Calculated properties

At the r2SCAN, with a core hole level, BaIn2Sb4 (Pnma) (element: Sb) shows a site-averaged antimony 3d5/2 XPS binding energy calculated with a core hole of 527.55 eV and a range of Sb 3d5/2 core-level binding energies across sites of 0.78 eV.